DFT results

When ScSiO3 (space group P21/c) is calculated with r²SCAN, the volume of the conventional unit cell (Z = 4) is 235.4 Å³.
We ran HSE06 on cubic perovskite SrFeO3 (space group Pm-3m) and found that its volume of the conventional unit cell is 56.41 Å³ and its number of formula units Z is 1.
When KBiGe2O6 (space group I-42m) is calculated with r2SCAN+rVV10, the volume of the conventional unit cell (Z = 2) is 216.2 Å³.
We ran HSE06 on Cs2H2FBr3 (space group Fmm2) and found that its volume of the conventional unit cell (32 atoms) is 1074 Å³ and its volume per atom is 33.56 Å³.
When HgF (mercury(I) fluoride) (space group I4/mmm) is calculated with r2SCAN+D3(BJ), the volume of the conventional unit cell is 144.3 Å³, the number of atoms in the cell is 8 and the volume per atom is 18.04 Å³.
When Sr2Zn3As2O2 (space group I4/mmm) is calculated with r²SCAN, the volume of the conventional unit cell is 316.1 Å³ and the number of atoms in the cell is 18.
We ran SevenNet-0+D3(BJ) (machine-learned potential) on Hf3TiS8 (space group P2/m) and found that its volume of the conventional unit cell is 247.2 Å³ and its number of formula units Z is 1.
We ran HSE06 on cubic double perovskite lead magnesium tungstate and found that its volume of the conventional unit cell (Z = 4) is 505.2 Å³.
We ran vdW-DF2 on L12 Ni3Pt and found that its volume of the conventional unit cell (4 atoms) is 53.27 Å³.
When Pd2SiGe2 (space group Cm) is calculated with r²SCAN, the volume of the conventional unit cell is 352.1 Å³ and the number of formula units Z is 4.
We ran r²SCAN on SrPtF6 (space group R-3) and found that its volume of the conventional unit cell (hexagonal axes, 24 atoms) is 375.8 Å³.
When silicon-I is calculated with WC, the volume of the conventional unit cell is 160.8 Å³, the number of atoms in the cell is 8 and the volume per atom is 20.10 Å³.
We ran r2SCAN+U on Bi7Ni2Fe3O18 (space group P3) and found that its volume of the conventional unit cell is 388.2 Å³ and its number of atoms in the cell is 30.
When Na2Sr2Hg (space group P4/mmm) is calculated with r²SCAN, the volume of the conventional unit cell is 382.9 Å³ and the number of atoms in the cell is 10.
We ran r²SCAN on antifluorite rubidium selenide and found that its volume of the conventional unit cell (Z = 4) is 521.1 Å³ and its volume per atom is 43.42 Å³.
We ran LDA on Cs2CuNbSe4 (space group Fddd) and found that its volume of the conventional unit cell (64 atoms) is 1955 Å³.
When Na3DyBr6 (space group R3) is calculated with r2SCAN+rVV10, the volume of the conventional unit cell (hexagonal axes) is 896.7 Å³ and the number of atoms in the cell is 30.
When CaPtBr6 (space group R-3) is calculated with PET-OMat-S (machine-learned potential), the volume of the conventional unit cell (hexagonal axes) is 727.5 Å³ and the number of formula units Z is 3.
When Mo (space group Im-3m) is calculated with LDA, the volume of the conventional unit cell is 30.14 Å³ and the number of atoms in the cell is 2.
When WS5 (space group Cmcm) is calculated with rev-vdW-DF2, the volume of the conventional unit cell is 489.1 Å³, the number of formula units Z is 4 and the volume per atom is 20.38 Å³.
We ran SevenNet-0 (machine-learned potential) on Ba2Cu3O5 (space group Cmmm) and found that its volume of the conventional unit cell (20 atoms) is 309.8 Å³.
When Ti2Rh2CoCuAl2 (space group P-4m2) is calculated with PBEsol, the volume of the conventional unit cell (8 atoms) is 106.7 Å³ and the volume per atom is 13.34 Å³.
When HfCoSi2 (space group Pmmm) is calculated with PBEsol, the volume of the conventional unit cell (4 atoms) is 54.56 Å³.
We ran PET-OMat-S (machine-learned potential) on ordered Cs0.5Rb0.5HCl2 (space group I422) and found that its volume of the conventional unit cell (16 atoms) is 479.7 Å³ and its volume per atom is 29.98 Å³.